DFT results

r2SCAN predicts that Pt1 Re2 (No. 194) has a unit cell volume of 88.92 Å³ and a number of formula units Z of 2.
SevenNet-l3i5 (machine-learned potential) predicts that C4 Hf3 Ti1 (No. 166) has a unit cell volume (hexagonal axes) of 287.4 Å³, a number of formula units Z of 3 and a volume per atom of 11.98 Å³.
revTPSS predicts that γ-Si3N4 (Fd-3m) has a unit cell volume of 466.2 Å³ and a number of atoms in the cell of 56.
HSE06 predicts that As1 H1 Li2 S4 (No. 1) has a unit cell volume of 160.6 Å³, a number of formula units Z of 1 and a volume per atom of 20.08 Å³.
r2SCAN gives Nb13 Ru3 (No. 38) a unit cell volume of 546.6 Å³ and a number of formula units Z of 2.
PBE gives F7 Sn1 Y1 (No. 11) a unit cell volume of 281.3 Å³ and a number of formula units Z of 2.
r2SCAN gives Ba2SF2 (P-3m1) a unit cell volume of 125.1 Å³ and a number of atoms in the cell of 5.
optB86b-vdW predicts that wurtzite SiGe (No. 186) has a unit cell volume of 87.71 Å³ and a number of atoms in the cell of 4.
r2SCAN gives Al3 As3 In1 P1 (No. 38) a unit cell volume of 376.1 Å³ and a number of atoms in the cell of 16.
r2SCAN predicts that As2 Ba1 Cu1 Ni1 (No. 119) has a unit cell volume of 204.4 Å³, a number of formula units Z of 2 and a volume per atom of 20.44 Å³.
PET-OMat-S (machine-learned potential) gives MgCdGe2Bi3As (P1) a unit cell volume (8 atoms) of 265.5 Å³.
r2SCAN predicts that Ir1 Ni5 Rh6 (No. 65) has a unit cell volume (24 atoms) of 303.8 Å³ and a volume per atom of 12.66 Å³.
r2SCAN predicts that Sc2Co3Al (R-3m) has a unit cell volume (hexagonal axes, Z = 3) of 263.7 Å³.
OFR2 gives Mo1 Ni5 (No. 65) a unit cell volume of 133.4 Å³ and a number of atoms in the cell of 12.
PBEsol predicts that WVN2 (Pmm2) has a unit cell volume (Z = 1) of 37.10 Å³ and a volume per atom of 9.274 Å³.
EAM (force field) predicts that Mo1 Pd5 (No. 189) has a unit cell volume of 92.12 Å³ and a number of formula units Z of 1.